ScZr5P6 [C2/m] by r²SCAN → Sc-3d N(EF) per eV per Sc atom 0.42, Zr-4d N(EF) per eV per Zr atom 0.68, P-3p N(EF) per eV per P atom 0.12